Calculated properties

We ran r²SCAN on Nb1 P1 Ru1 (No. 62) and found that its density of electronic states at εF is 0.22 per eV per atom.

We ran r²SCAN on I2 O6 Zn1 (No. 4) and found that its elastic constant C44 is 25.7 GPa, its elastic constant C55 is 26.3 GPa, its elastic constant C66 is 17.9 GPa, its elastic constant C15 is 0.6 GPa, its elastic constant C25 is -0.8 GPa and its elastic constant C35 is -1.6 GPa.

When Al1 O1 Sc3 (No. 221) is calculated with r²SCAN, the λe-ph is 0.41, the percentage of the electron-phonon coupling constant λ from the three lowest branches is 25 %, the SC transition temperature (Tc) is 0.53 K, the superconducting critical temperature Tc (anisotropic calculation) is 0.80 K, the McMillan Tc is 0.60 K and the superconducting transition temperature from the Allen–Dynes formula is 0.61 K.

When Y3Mg7Pt4 (C2/m) is calculated with r²SCAN, the average volume per atom is 20.8 Å³/atom.

We ran r2SCAN with HSE06 band edges on a Cl(O) center in tetragonal LaOF (No. 129) and found that its zero-phonon line energy E_ZPL for capture of a hole by the defect with charge 0 is 5.26 eV, its reorganization energy for hole capture by the q = 0 defect is 0.97 eV, its average vibrational quantum for hole capture by a center of charge 0 is 46 meV, its Huang–Rhys factor S (lower bound, hole capture, q = 0) is 21.0 and its free-to-bound emission peak (radiative hole capture, initial q = 0) is 4.30 eV.

We ran r²SCAN on NaYCdF6 (P3) and found that its electric field gradient Vzz at Cd is -0.45 ×10²¹ V/m² and its Cd quadrupolar asymmetry parameter ηQ is 0.00.

When Mn1 S7 Sb4 (No. 12) is calculated with r2SCAN+rVV10 shifted to the HSE06 gap, the calculated absorption edge offset above Eg is 0.12 eV, the E_onset (direct absorption, α = 10/μm) is 1.66 eV, the optical absorption coefficient for vertical transitions at a wavelength of 589 nm is 26 per μm and the ideal PCE at 0.5 μm absorber thickness (direct transitions only) is 30.3 %.

We ran LAK on Co1 Ni1 S2 (No. 115) (remark: not the ground state) and found that its total magnetic moment per atom is 0.65 μB/atom.

We ran r²SCAN on Ba8IrPt2Au (Cmmm) and found that its formation energy is -0.57 eV/atom.

When SiO2 (001) (P41212) deposited on cubic PbSe (100) is calculated with r2SCAN+rVV10 with HSE06 band edges, the valence band step from PbSe to SiO2 is -3.76 eV.

When Sc1 Sn2 Y1 Zn2 (No. 194) is calculated with PBEsol+SOC, the room-temperature resistivity is 20.0 μΩ cm.

We ran r²SCAN on ordered TiNiRhGa0.5Al0.5 (No. 115) and found that its R at λ = 450 nm is 50 %, its R at λ = 550 nm is 55 %, its R at λ = 633 nm is 50 % and its R at λ = 650 nm is 50 %.

When the CH/HfS2 vdW heterojunction is calculated with r2SCAN+rVV10 (remark: unreliable, as it has next to no gap), the binding energy between the layers is 14.0 meV Å⁻² and the interface spacing is 2.79 Å.

When Ba3Al2N4 (C2/c) is calculated with r²SCAN, the phonon free energy Fph(50 K) is 57 meV/atom, the phonon free energy Fph(100 K) is 54 meV/atom, the phonon free energy Fph(200 K) is 40 meV/atom, the phonon free energy Fph(298 K) is 18 meV/atom, the phonon free energy Fph(600 K) is -87 meV/atom and the phonon free energy Fph(1000 K) is -283 meV/atom.

When the (331) surface of CaF2 (Fm-3m) (ending in F over Ca) is calculated with r²SCAN, the position of filled surface states above the valence band edge is 0.15 eV and the isotropic surface stress f (tensile positive) is 1.0 N/m.

When Cu1 Ni2 (No. 164) is calculated with r²SCAN, the Cu NQCC (absolute value) is 2.25 MHz and the highest pure quadrupole resonance frequency of copper is 1.12 MHz.

When a Vac(Al)^0 center in Al1 V3 (No. 225) (32 atoms per supercell) is calculated with LDA (remark: doubtful: the average over energy may be far from the value at the Fermi level itself, and can even change the other way), the average DOS within approximately ±0.4 eV of the Fermi level is 1.184 states/eV per atom.

We ran r²SCAN on F4 Pd1 (No. 43) and found that its shortest Pd–F bond length is 1.84 Å.

When La3Ir8Sn (R3m) is calculated with r²SCAN, the mean net atomic charge of La from Bader analysis is 1.51 e, the mean net atomic charge of Ir from Bader analysis is -0.65 e and the mean net atomic charge of Sn from Bader analysis is 0.66 e.

We ran r²SCAN on Ga3 Ni1 Pd4 Sr2 (No. 115) and found that its 4d-projected local density of states at the Fermi level per eV per strontium atom is 0.46, its 3d-projected local density of states at the Fermi level per eV per nickel atom is 1.20, its 4d-projected local density of states at the Fermi level per eV per palladium atom is 0.30, its 4s-projected local density of states at the Fermi level per eV per gallium atom is 0.055 and its 4p-projected local density of states at the Fermi level per eV per gallium atom is 0.62.

We ran r2SCAN+rVV10 on InSe monolayer on a Ru (0001) electrode and found that its unrelaxed work of separation W_sep is 1.21 J/m2, its interfacial separation d_int is 2.33 Å and its work function Φ of the contact is 5.21 eV.

We ran r²SCAN on Ag2 Fe1 Sc8 (No. 12) and found that its worst-axis resistivity scaling figure of merit ρ0 × λ is 103 ×10⁻¹⁶ Ω m².

When Ag2 Cu3 Ga8 (No. 10) is calculated with r²SCAN, the Re(ε) at 633 nm is -23 and the imaginary part of the dielectric function at 633 nm is 30.

We ran r²SCAN on Mo1 O5 Sc2 (No. 1) and found that its total magnetic moment per atom is 0.25 μB/atom.